Simulation summary

NaLi₂(NH)(NH₂) (Pm); r²SCAN; field gradient Vzz (Na) 1.29 ×10²¹ V/m²; field gradient's asymmetry (Na) 0.76; quadrupole coupling size (Na) 3.25 MHz; highest NQR line (Na) 1.77 MHz
D022 VNi₃ (I4/mmm); r²SCAN; field gradient Vzz (V) 0.00 ×10²¹ V/m²
Ho-124 (Ba₂HoCu₄O₈); r²SCAN; field gradient Vzz (Ba) 10.6 ×10²¹ V/m²; field gradient's asymmetry (Ba) 0.61; quadrupole coupling size (Ba) 60.7 MHz; highest NQR line (Ba) 32.2 MHz
CuGaGeS₄ (I4̄); r²SCAN; field gradient Vzz (Cu) 2.09 ×10²¹ V/m²; field gradient's asymmetry (Cu) 0.00; quadrupole coupling size (Cu) 11.1 MHz; highest NQR line (Cu) 5.55 MHz; field gradient Vzz (Ga) -0.31 ×10²¹ V/m²; field gradient's asymmetry (Ga) 0.00
C₁₃H₁₅BrNO₅Re (P1̄); r²SCAN+rVV10; field gradient Vzz (N) -5.14 ×10²¹ V/m²; field gradient's asymmetry (N) 0.03; quadrupole coupling size (N) 2.54 MHz; highest NQR line (N) 1.92 MHz; field gradient Vzz (Re) -17.2 ×10²¹ V/m²; field gradient's asymmetry (Re) 0.11
dicalcium ferrite (Pbam); r²SCAN+U; field gradient Vzz (Ca) 3.21 ×10²¹ V/m²; field gradient's asymmetry (Ca) 0.32; quadrupole coupling size (Ca) 3.17 MHz; highest NQR line (Ca) 0.672 MHz; field gradient Vzz (Fe) 5.02 ×10²¹ V/m²; field gradient's asymmetry (Fe) 0.58
DyAlGe (Cmcm); r²SCAN; field gradient Vzz (Al) -2.17 ×10²¹ V/m²; field gradient's asymmetry (Al) 0.28; quadrupole coupling size (Al) 7.70 MHz; highest NQR line (Al) 2.28 MHz; field gradient Vzz (Ge) 6.36 ×10²¹ V/m²; field gradient's asymmetry (Ge) 0.47
Sn₃Sb₄ (P4̄3m); r²SCAN+rVV10; field gradient Vzz (Sn) 1.24 ×10²¹ V/m²; field gradient's asymmetry (Sn) 0.00; field gradient Vzz (Sb) -7.61 ×10²¹ V/m²; field gradient's asymmetry (Sb) 0.00; quadrupole coupling size (Sb) 99.9 MHz; highest NQR line (Sb) 30.0 MHz
C₁₅H₁₅F₂NO₃ (P1̄); r²SCAN+rVV10; field gradient Vzz (N) -7.45 ×10²¹ V/m²; field gradient's asymmetry (N) 0.13; quadrupole coupling size (N) 3.68 MHz; highest NQR line (N) 2.88 MHz
LaIrSiP (P4/nmm); r²SCAN; field gradient Vzz (La) 6.43 ×10²¹ V/m²; field gradient's asymmetry (La) 0.00; quadrupole coupling size (La) 32.0 MHz; highest NQR line (La) 6.87 MHz; field gradient's asymmetry (Si) 0.00
RbNaTiF₆ (P312); r²SCAN; field gradient Vzz (F) 4.60 ×10²¹ V/m²; field gradient's asymmetry (F) 0.11
V₆PtGe (Pm3̄); r²SCAN; field gradient Vzz (V) 2.46 ×10²¹ V/m²; field gradient's asymmetry (V) 0.56; quadrupole coupling size (V) 3.09 MHz; highest NQR line (V) 0.640 MHz; field gradient Vzz (Ge) 0.50 ×10²¹ V/m²; field gradient's asymmetry (Ge) 0.00
(H₃O)₂KAlF₆ (Pa3̄); r²SCAN; field gradient Vzz (H) 1.98 ×10²¹ V/m²; field gradient's asymmetry (H) 0.18; quadrupole coupling size (H) 0.137 MHz; highest NQR line (H) 0.109 MHz; field gradient Vzz (F) 6.22 ×10²¹ V/m²; field gradient's asymmetry (F) 0.82
SrNb2O6 (C2/m); r²SCAN; field gradient Vzz (Sr) 5.25 ×10²¹ V/m²; field gradient's asymmetry (Sr) 0.15; quadrupole coupling size (Sr) 38.7 MHz; highest NQR line (Sr) 6.45 MHz; field gradient Vzz (Nb) -3.57 ×10²¹ V/m²; field gradient's asymmetry (Nb) 0.24
CaSi(PO4)2 (P-3); r²SCAN; field gradient Vzz (Ca) 1.05 ×10²¹ V/m²; field gradient's asymmetry (Ca) 0.00; quadrupole coupling size (Ca) 1.04 MHz; highest NQR line (Ca) 0.222 MHz; field gradient Vzz (Si) -0.083 ×10²¹ V/m²; field gradient's asymmetry (Si) 0.00
Y₂MnIr₄Ga₃ (P4̄m2); r²SCAN; field gradient Vzz (Y) -0.63 ×10²¹ V/m²; field gradient's asymmetry (Y) 0.82; field gradient Vzz (Mn) 0.65 ×10²¹ V/m²; field gradient's asymmetry (Mn) 0.00; quadrupole coupling size (Mn) 5.20 MHz; highest NQR line (Mn) 1.56 MHz
BaCaAu₂ (Amm2); r²SCAN; field gradient Vzz (Ba) 0.21 ×10²¹ V/m²; quadrupole coupling size (Ba) 1.21 MHz; highest NQR line (Ba) 0.628 MHz; field gradient Vzz (Ca) 1.15 ×10²¹ V/m²; field gradient's asymmetry (Ca) 0.26
Rb₂YGaCl₆ (R3̄); r²SCAN+rVV10; field gradient Vzz (Rb) 2.51 ×10²¹ V/m²; field gradient's asymmetry (Rb) 0.00; quadrupole coupling size (Rb) 8.11 MHz; highest NQR line (Rb) 4.05 MHz; field gradient Vzz (Y) 1.01 ×10²¹ V/m²; field gradient's asymmetry (Y) 0.00
Ca₄Ni₃C₄N (C2/m); r²SCAN; field gradient Vzz (N) 1.15 ×10²¹ V/m²; field gradient's asymmetry (N) 0.47; quadrupole coupling size (N) 0.569 MHz; highest NQR line (N) 0.493 MHz
YNi₂Al (Pmmn); r²SCAN; field gradient Vzz (Al) 3.03 ×10²¹ V/m²; field gradient's asymmetry (Al) 0.40; quadrupole coupling size (Al) 10.7 MHz; highest NQR line (Al) 3.12 MHz
Sr₂Pt₄Zn₃In (P4̄m2); r²SCAN; field gradient Vzz (Sr) 1.47 ×10²¹ V/m²; field gradient's asymmetry (Sr) 0.73; quadrupole coupling size (Sr) 10.8 MHz; highest NQR line (Sr) 1.73 MHz; field gradient Vzz (In) -0.90 ×10²¹ V/m²; field gradient's asymmetry (In) 0.00
Ti₄Ru (R3̄m); r²SCAN; field gradient Vzz (Ru) 2.33 ×10²¹ V/m²; field gradient's asymmetry (Ru) 0.00; quadrupole coupling size (Ru) 25.9 MHz; highest NQR line (Ru) 7.78 MHz
Ba₂IrSi (P3̄m1); r²SCAN; field gradient Vzz (Ba) 16.1 ×10²¹ V/m²; field gradient's asymmetry (Ba) 0.00; quadrupole coupling size (Ba) 91.7 MHz; highest NQR line (Ba) 45.8 MHz; field gradient Vzz (Si) -7.15 ×10²¹ V/m²; field gradient's asymmetry (Si) 0.00
CaWB₃ (P2₁/m); r²SCAN; field gradient Vzz (Ca) -2.81 ×10²¹ V/m²; field gradient's asymmetry (Ca) 0.09; quadrupole coupling size (Ca) 2.77 MHz; highest NQR line (Ca) 0.593 MHz; field gradient Vzz (W) -13.5 ×10²¹ V/m²; field gradient's asymmetry (W) 0.92
Ca4Al6O13 (I-43m); r²SCAN; field gradient Vzz (Ca) -3.82 ×10²¹ V/m²; field gradient's asymmetry (Ca) 0.00; quadrupole coupling size (Ca) 3.77 MHz; highest NQR line (Ca) 0.808 MHz; field gradient Vzz (Al) 0.28 ×10²¹ V/m²; field gradient's asymmetry (Al) 0.00
Y₄Mg₃Ru₂ (P2/m); r²SCAN; field gradient Vzz (Ru) -6.90 ×10²¹ V/m²; field gradient's asymmetry (Ru) 0.58; quadrupole coupling size (Ru) 76.8 MHz; highest NQR line (Ru) 21.8 MHz
Li₂SrPaF₈ (I4̄); r²SCAN; field gradient Vzz (Sr) -3.00 ×10²¹ V/m²; field gradient's asymmetry (Sr) 0.00; quadrupole coupling size (Sr) 22.1 MHz; highest NQR line (Sr) 3.69 MHz
Sr2ScPaO6 (P21/c); r²SCAN; field gradient Vzz (Sr) -5.00 ×10²¹ V/m²; field gradient's asymmetry (Sr) 0.24; quadrupole coupling size (Sr) 36.8 MHz; highest NQR line (Sr) 6.11 MHz; field gradient Vzz (Sc) 0.57 ×10²¹ V/m²; field gradient's asymmetry (Sc) 0.38
SrPd₂ZnGa (I4̄m2); r²SCAN; field gradient Vzz (Sr) 3.79 ×10²¹ V/m²; field gradient's asymmetry (Sr) 0.00; quadrupole coupling size (Sr) 27.9 MHz; highest NQR line (Sr) 4.65 MHz; field gradient Vzz (Pd) -4.36 ×10²¹ V/m²; field gradient's asymmetry (Pd) 0.55
ScTiN₂ (R3̄m); r²SCAN; field gradient Vzz (Sc) -0.32 ×10²¹ V/m²; field gradient's asymmetry (Sc) 0.00; quadrupole coupling size (Sc) 1.72 MHz; highest NQR line (Sc) 0.368 MHz; field gradient Vzz (Ti) -0.55 ×10²¹ V/m²; field gradient's asymmetry (Ti) 0.00
Np₂H₂TeS (P3̄m1); r²SCAN; field gradient Vzz (H) -0.43 ×10²¹ V/m²; field gradient's asymmetry (H) 0.00; quadrupole coupling size (H) 0.030 MHz; highest NQR line (H) 0.023 MHz; field gradient Vzz (Te) 10.1 ×10²¹ V/m²; field gradient's asymmetry (Te) 0.00
Os₃AlSi₂ (P4/mmm); r²SCAN; field gradient Vzz (Al) 0.40 ×10²¹ V/m²; field gradient's asymmetry (Al) 0.00; quadrupole coupling size (Al) 1.43 MHz; highest NQR line (Al) 0.428 MHz; field gradient's asymmetry (Si) 0.00